With r2SCAN+U, we obtain for MgNiTc2O6 (No. 146) an energy above competing phases of 22 meV/atom.
Calculations on AlPO4 in the laumontite (LAU) framework at 3 bar and 380 K (N2 containing 5% Cl2) with VASP (PBE-TS) yield a selectivity of 183.
With r2SCAN, we obtain for ZrTaC2 (P4/mmm) (1 + 1 superlattice) a resistivity at 300 K of 20.3 μΩ cm.
Calculations on Li2InIO6 (R3) with PBE yield a magnetic moment of 0.00 μB/atom.
Calculations on CsPd5BiS2 (I4mm) with r2SCAN+rVV10 yield a density of 8.51 g/cm³, an energy above competing phases of 109 meV/atom, a cohesive energy of 3.98 eV/atom and a states at Fermi level of 0.78 per eV per atom.
With our DFT code (r2SCAN), we obtain for Ge, doped with 10^19.4 cm⁻³ Ga and 10^20 cm⁻³ Sn, grown at 610 °C with 10^0 bar of hydrogen a log10 of the holes per cm³ of 19.40 and an acceptor level of 0.00847 eV.
With PBEsol, we obtain for CuPt-ordered InGaSb2 (No. 160) (uniaxial strain ∥ [11-20]: -2%) a lowest optical phonon at the zone centre (negative if imaginary) of 31.23 cm⁻¹.
Calculations on Na2CoInH6 (No. 225) with r2SCAN yield a magnetic moment of 0.00 μB/atom.